crystal & symmetry & method & incompressibility [GPa] \\
\hline
MgRhCuSn & F-43m & HSE03 & 123 \\
Ag3Al4Ba2Ga & P-4m2 & DFT (r2SCAN) & 56 \\
Co3La4 & R-3m & DFT (r2SCAN) & 44 \\
Al4CuNi2 & R3m & PET-OMat-S (machine-learned potential) & 118 \\